Calculated properties

Within r2SCAN, ZnAg2F5 in Cmcm, No. 63 is found to have an E_hull of 74 meV per atom, an E_coh of 3.14 eV per atom, an electronic density of states at the Fermi level N(EF) of 0.23 per eV per atom, a bare electronic specific heat coefficient γ of 4.24 mJ/(mol K²) and a crystallographic density Dx of 5.04 g cm⁻³.